Calculated properties

| compound | space group | theory | result |
|---|---|---|---|
| O2Pb | C2/m | r2SCAN+SOC | unit cell volume 263.9 Å³; number of formula units Z 6 |
| Ca2MgN6C6O6 | R-3 | DFT-HSE06 | cell volume (hexagonal axes, Z = 3) 640.9 Å³ |
| Cr2Si2Th | I4/mmm | DFT-r2SCAN | unit cell volume (10 atoms) 179.5 Å³ |
| SSb2Te2 | R3m | PBE+D3(BJ) | unit cell volume (hexagonal axes) 426.6 Å³; number of atoms in the cell 15 |
| Ga2NbNi9 | P4/mmm | PET-OMat-S (machine-learned potential) | unit-cell volume (12 atoms) 140.7 Å³ |
| Al5Nb3 | Fmm2 | DFT-r2SCAN | unit-cell volume (32 atoms) 533.0 Å³ |
| Ag4LaSr3 | P4/mmm | DFT-r2SCAN | unit cell volume (8 atoms) 233.8 Å³; volume per atom 29.22 Å³ |
| As2In3Sb | P3m1 | PET-OMAD-S (machine-learned potential) | unit cell volume 181.9 Å³; number of formula units Z 1; volume per atom 30.31 Å³ |